Crystal & Space group & Functional & Unit-cell volume (Z = 1) [Å³] \\
\hline
Mn$_{3}$ReC & Pm$\bar{3}$m, cubic & r2SCAN meta-GGA & 59.80 \\